{"compound": "Sc4C3", "space_group": "I-43d", "method": "AMSET without the carriers' screening of phonons (r2SCAN's bands fitted to HSE06's, with spin-orbit coupling)", "share of polar phonons in the pure crystal's scattering of holes at 600 K [%]": 97, "ratio of the best axis's peak power factor with holes at 600 K by AMSET to the worst axis's at that doping": 1.0, "peak power factor with holes at 600 K by AMSET along the best axis [μW/(cm K²)]": 26.3, "conductivity with 10¹⁹ holes per cm³ at 600 K by AMSET [S/cm]": 205, "mobility with 10¹⁹ holes per cm³ at 600 K by AMSET [cm²/(V s)]": 128}